Calculated properties

With r²SCAN, we obtain for Y2Si (space group I4/mcm, no. 140) a net magnetic moment of 0.7 μB/atom.
Calculations on Pd4NiAu (space group P4/mmm, no. 123) with PBEsol+SOC (remark: doubtful) yield a net magnetic moment of 0.3 μB/atom.
With r²SCAN, we obtain for NaWO3 (space group Pm-3m, no. 221) a net magnetic moment of 0.0 μB/atom.
With r²SCAN, we obtain for LaIn3O6 (space group Ia-3, no. 206) a net magnetic moment of 0.0 μB/atom.
With HSEsol, we obtain for W3VS2Se4Te2 (space group P3m1) a net magnetic moment of 0.1 μB/atom.
Calculations on Bi4O4Se3 (space group Amm2, no. 38) with r²SCAN+rVV10 yield a net magnetic moment of 0.0 μB/atom.
Calculations on CsCoFe2Cl8 (space group P-1, no. 2) with r²SCAN+U+rVV10 yield a net magnetic moment of 0.5 μB/atom.
Calculations on ZrVSi (space group P4/nmm, no. 129) with r²SCAN+D4 yield a net magnetic moment of 0.0 μB/atom.